Computed values

Compound  Space group  Theory  Heat capacity at constant pressure at 300 K by a learned potential [J/(mol K)]
BaCu2Se2  Pnma  a learned potential, quasi-harmonic to first order, at constant pressure, on a structure that the potential relaxed and DFT didn't  125.0
rhombohedral Ca<sub>2</sub>RhAg<sub>3</sub>  R-3m  PET-OMAD, quasi-harmonic to first order, at constant pressure (on a structure that the potential relaxed and DFT didn't)  148.2
Y3Au3Sb4  I-43d  a learned potential, quasi-harmonic to first order, at constant pressure, on a structure that the potential relaxed and DFT didn't  247
monoclinic TcSiP  C2/m  PET-OMAD, quasi-harmonic to first order, at constant pressure (on a structure that the potential relaxed and DFT didn't)  64.8
WC-type zirconium monotelluride (ZrTe)  -  PET-OMAD, quasi-harmonic to first order, at constant pressure (on a structure that the potential relaxed and DFT didn't)  48.2
V14OsSb  Pm-3m  a learned potential, quasi-harmonic to first order, at constant pressure, on a structure that the potential relaxed and DFT didn't  370
Ca4Rh6TlP6  Im-3m  a learned potential, quasi-harmonic to first order, at constant pressure, on a structure that the potential relaxed and DFT didn't  394
Y2WOs3Al8  Cmcm  a learned potential, quasi-harmonic to first order, at constant pressure, on a structure that the potential relaxed and DFT didn't  318
tetragonal LiSrPd  P4/nmm  PET-OMAD, quasi-harmonic to first order, at constant pressure (on a structure that the potential relaxed and DFT didn't)  71.7
NbAs2  C2/m  a learned potential, quasi-harmonic to first order, at constant pressure, on a structure that the potential relaxed and DFT didn't  69.6
cubic Li<sub>6</sub>AuZn  Fm-3m  a learned potential, quasi-harmonic to first order, at constant pressure, on a structure that the potential relaxed and DFT didn't  185.6
Na4CaBi2  R3m  PET-OMAD, quasi-harmonic to first order, at constant pressure (on a structure that the potential relaxed and DFT didn't)  172.9